formula, symmetry, functional, result
La₄SbAsS₂, P2/m, r2SCAN+rVV10, avg. Bader charge (La) 1.61 e; avg. Bader charge (Sb) -1.64 e; avg. Bader charge (As) -1.77 e; avg. Bader charge (S) -1.51 e
Fe2CrGe, F-43m, r²SCAN, avg. Bader charge (Fe) 0.03 e; avg. Bader charge (Cr) 0.57 e; avg. Bader charge (Ge) -0.62 e
La₄AmN₅, I4, r²SCAN, avg. Bader charge (La) 1.79 e; avg. Bader charge (Am) 1.71 e; avg. Bader charge (N) -1.78 e
Hf₅Fe₄Co, P4/mmm, r²SCAN, avg. Bader charge (Hf) 1.29 e; avg. Bader charge (Fe) -1.30 e; avg. Bader charge (Co) -1.26 e
CaMg₄Si₂, P4₂/mnm, r²SCAN, avg. Bader charge (Ca) 1.40 e; avg. Bader charge (Si) -3.10 e
ZrCoRuSi₂, I-4m2, r²SCAN, avg. Bader charge (Zr) 1.75 e; avg. Bader charge (Co) -0.50 e; avg. Bader charge (Ru) -1.58 e; avg. Bader charge (Si) 0.16 e
C₂₆H₃₄N₂O₄, P1, r2SCAN+rVV10, avg. Bader charge (C) 0.16 e; avg. Bader charge (H) 0.04 e; avg. Bader charge (O) -0.97 e; avg. Bader charge (N) -0.76 e
BaSrMgTe₃, Pnma, r2SCAN+rVV10, avg. Bader charge (Ba) 1.41 e; avg. Bader charge (Sr) 1.51 e; avg. Bader charge (Mg) 1.60 e; avg. Bader charge (Te) -1.51 e
K₃VO₂S₂, P2₁/c, r²SCAN, avg. Bader charge (K) 0.84 e; avg. Bader charge (V) 1.97 e; avg. Bader charge (O) -1.06 e; avg. Bader charge (S) -1.18 e
C₈H₈O₄Zn, P-1, r2SCAN+rVV10, avg. Bader charge (Zn) 1.40 e; avg. Bader charge (H) 0.04 e; avg. Bader charge (C) 0.42 e; avg. Bader charge (O) -1.27 e
La₉InSn₂, P4/mmm, r²SCAN, avg. Bader charge (La) 0.61 e; avg. Bader charge (In) -1.76 e; avg. Bader charge (Sn) -1.85 e
RbKGeS₃, C2/m, r2SCAN+rVV10, avg. Bader charge (Rb) 0.83 e; avg. Bader charge (K) 0.83 e; avg. Bader charge (Ge) 1.42 e; avg. Bader charge (S) -1.03 e
Sr₈Cr₃RuO₁₆, I422, r2SCAN+U, avg. Bader charge (Sr) 1.59 e; avg. Bader charge (Cr) 2.01 e; avg. Bader charge (Ru) 2.04 e; avg. Bader charge (O) -1.30 e
Ba2Pd3As5, Ibam, r²SCAN, avg. Bader charge (Ba) 1.31 e; avg. Bader charge (Pd) -0.30 e; avg. Bader charge (As) -0.34 e
CaMg₅Rh₆, Immm, r²SCAN, avg. Bader charge (Ca) 1.21 e; avg. Bader charge (Mg) 1.58 e; avg. Bader charge (Rh) -1.52 e
CuNiP₂O₇, C2, r2SCAN+U, avg. Bader charge (Cu) 1.35 e; avg. Bader charge (Ni) 1.45 e; avg. Bader charge (P) 3.90 e; avg. Bader charge (O) -1.51 e